According to PBEsol, Pt3TiZr2GeSi2 (space group Imm2, #44) ([010]–[001] shear strain: +0.75%) has a lowest zone-center optical phonon frequency (negative if imaginary) of 93.98 cm-1, a mean high-frequency relative permittivity of 17.31 and a polarization-averaged long-wavelength refractive index of 4.160.
According to r²SCAN with HSE06 band edges, a Ge monovacancy in stannite-type ZnCu2GeS4 (defect formation energy minimized over growth conditions) has an energy of formation for net charge +2 with the electron chemical potential at the VBM of 3.30 eV, an energy of formation for net charge +1 with the electron chemical potential at the VBM of 3.73 eV, an energy of formation for net charge -2 with the electron chemical potential at the VBM of 5.24 eV, an energy of formation for net charge -3 with the electron chemical potential at the VBM of 6.79 eV and an energy of formation for net charge -4 with the electron chemical potential at the VBM of 8.88 eV.
At the r2SCAN level, HfCuSr2S5 (space group Cmc2_1, #36) shows a Hf quadrupolar coupling constant CQ (absolute value) of 991 MHz and a highest pure quadrupole resonance frequency of hafnium of 207 MHz.
According to r2SCAN, FeHf4P (space group P4/mcc, #124) has an electric field gradient Vzz at Hf of 7.03 ×10²¹ V/m², an electric field gradient asymmetry η at the hafnium nucleus of 0.70, a Hf quadrupolar coupling constant CQ (absolute value) of 573 MHz, a highest pure quadrupole resonance frequency of hafnium of 116 MHz, an electric field gradient Vzz at Fe of -3.04 ×10²¹ V/m² and an electric field gradient asymmetry η at the iron nucleus of 0.00.
According to r2SCAN, ZnMg2Sc (space group Cmcm, #63) has a lightness in the CIE L*a*b* color space of 81, a CIELAB a* of -2, a CIELAB b* (+ yellow, − blue) of 7 and a CIELAB chroma of 7.
At the r2SCAN level, Pt2Pd8Mg (space group C2/m, #12) shows an electric field gradient Vzz at Mg of 0.14 ×10²¹ V/m², an electric field gradient asymmetry η at the magnesium nucleus of 0.44, a Mg quadrupolar coupling constant CQ (absolute value) of 0.674 MHz and a highest pure quadrupole resonance frequency of magnesium of 0.195 MHz.
According to r2SCAN, TbPaGe2O8 (space group I-4m2) has an electric field gradient Vzz at Pa of -3.14 ×10²¹ V/m² and an electric field gradient asymmetry η at the protactinium nucleus of 0.00.
According to r2SCAN, Sc6GeAs3S2 (space group C2/m, #12) has a (ρλ)_max (worst transport axis) of 38.3 ×10⁻¹⁶ Ω m².
At the r2SCAN level, K2IrAgH6 (space group P-3m1) shows a distance to the convex hull of 31 meV atom⁻¹, an energy of cohesion of 2.91 eV per atom, a D_calc of 4.21 g/cm³ and a formation energy E_f calculated with spin–orbit coupling (SOC) of -0.342 eV per atom.
According to r²SCAN+rVV10 with HSE06 band edges, cubic CaSe (100) grown on half-Heusler DyNiSb (100) (remark: 4f levels left out) has a valence band offset (CaSe relative to DyNiSb) of -2.04 eV and a conduction band offset (CaSe relative to DyNiSb) of 0.38 eV.
According to r²SCAN+U, Rb2TlNp2O7 (space group P-1) has a distance to the convex hull of 42 meV atom⁻¹ and a D_calc of 7.50 g/cm³.
At the r2SCAN level, Hf2Co3Ru (space group P63/mmc) shows a magnetic moment per atom of 0.00 μB/atom.